Computed values

formula, space group, theory, result
Sr2ZnSi, Amm2, HSE06, cell volume V (Z = 2) 241.8 Å³
Cs₂AsBrCl₆, Fm3̄m, r²SCAN+rVV10, cell volume V 1235 Å³; number of formula units Z 4
RuNi₃Si₈, Cmmm, GFN1-xTB (tight binding), cell volume V 365.0 Å³; number of formula units Z 2
Cs₂NaCu₃F₁₂, C2, r2SCAN, cell volume V (36 atoms) 547.9 Å³
Ni6ZnSn, P-6m2, r2SCAN, cell volume V 94.88 Å³; number of formula units Z 1
KGdS₂, R3̄m, PBEsol, "cell volume V (hexagonal axes, 12 atoms) 307.3 Å³"
WVS₄, Pmma, BEEF-vdW, cell volume V (Z = 2) 228.9 Å³
chalcopyrite magnesium silicon nitride, -, PW91, cell volume V (16 atoms) 174.8 Å³